| crystal | space group | functional | result |
|---|---|---|---|
| LiZn2AlSe4 | I-42m | HSE | volume of the conventional unit cell (Z = 2) 368.5 Å³; volume per atom 23.03 Å³ |
| FeMnO6Sr2 | C2/m, monoclinic | r²SCAN | volume of the conventional unit cell (40 atoms) 472.8 Å³ |
| tantalum(III) chloride | C2/m, monoclinic | BEEF-vdW | volume of the conventional unit cell 404.0 Å³; number of formula units Z 4; volume per atom 25.25 Å³ |
| CaMgO6Sn2 | R3, rhombohedral | SevenNet-0 (machine-learned potential) | volume of the conventional unit cell (hexagonal axes, 30 atoms) 382.4 Å³; volume per atom 12.75 Å³ |